Simulation summary

PET-OMAD-S (machine-learned potential) gives orthorhombic SnGeSe₂ (space group Cmc2₁, #36) a unit-cell volume of 392.6 Å³ and a number of formula units Z of 4. BEEF-vdW gives monoclinic Hg₃S₂Se (space group C2, #5) a volume of the conventional unit cell of 349.8 Å³, a number of formula units Z of 2 and a volume per atom of 29.15 Å³. r²SCAN predicts that rhombohedral Sr₃LaNb₃O₁₂ (space group R3, #146) has a cell volume (hexagonal axes) of 760.9 Å³ and a number of atoms in the cell of 57. HSE predicts that orthorhombic Cu₂CdIn₂Se₅ (space group C222₁, #20) has a unit cell volume of 1027 Å³ and a number of atoms in the cell of 40. GGA-PBEsol predicts that tetragonal ScSnO (space group P4/nmm, #129) has a unit cell volume (6 atoms) of 102.5 Å³. GGA-PBE predicts that trigonal NaLiMnS₂ (space group P3m1, #156) has a cell volume V (5 atoms) of 94.85 Å³. GGA-PBE gives ZnAl2 (space group I4/mcm) a cell volume V of 199.5 Å³ and a number of atoms in the cell of 12. GGA-PBEsol predicts that trigonal LiRhS₂ (space group P-3m1, #164) has a volume of the conventional unit cell of 61.13 Å³, a number of atoms in the cell of 4 and a volume per atom of 15.28 Å³. r²SCAN predicts that orthorhombic LaInGe (space group Cmcm, #63) has a volume of the conventional unit cell (12 atoms) of 309.7 Å³. r²SCAN gives tetragonal Rb₂FeF₆ (space group I4/mmm, #139) a unit cell volume (18 atoms) of 300.1 Å³. r²SCAN gives orthorhombic AlSiCN (space group Pca2₁, #29) a volume of the unit cell (48 atoms) of 498.2 Å³. r2SCAN+rVV10 gives trigonal CsNaNpCl₆ (space group P-31c, #163) a volume of the unit cell (18 atoms) of 641.7 Å³ and a volume per atom of 35.65 Å³. HSE predicts that orthorhombic HgO (mercury oxide) (space group Pnma, #62) has a volume of the unit cell (Z = 4) of 144.2 Å³. LDA gives hexagonal lithium iodate a unit cell volume (10 atoms) of 120.8 Å³. optB88-vdW predicts that rhombohedral SrPbPI (space group R3m, #160) has a conventional cell volume (hexagonal axes, 12 atoms) of 411.4 Å³. r²SCAN gives trigonal InAlB₂N₄ (space group P3m1, #156) a volume of the conventional unit cell of 74.14 Å³, a number of atoms in the cell of 8 and a volume per atom of 9.268 Å³.